Computed values

r²SCAN gives Th₃AsSe₂ (#71) a cell volume V of 318.7 Å³ and a number of formula units Z of 2.

r2SCAN+D3(BJ) predicts that Bi₆Se₄S₂Te₃ (#8) has a cell volume V (Z = 2) of 907.1 Å³ and a volume per atom of 30.24 Å³.

GGA-PBEsol predicts that In2ScAlN4 (P3m1) has a cell volume V (8 atoms) of 111.2 Å³.

r²SCAN predicts that MnRh2Al (Fm-3m) has a cell volume V (Z = 4) of 217.0 Å³.

PET-OMat-S (machine-learned potential) gives Ti2IrSi5 (C222) a cell volume V of 223.4 Å³ and a number of atoms in the cell of 16.

GGA-PBEsol gives AgAlGeS₄ (#82) (remark: doubtful: it relaxed to a cell whose proportions differ from the given one's by over 8%) a cell volume V (Z = 2) of 306.2 Å³.

r²SCAN predicts that CaCd₂In (#63) has a cell volume V of 402.6 Å³ and a number of atoms in the cell of 16.

HSE predicts that Hf₂VTa₂C₅ (#8) has a cell volume V (20 atoms) of 222.0 Å³.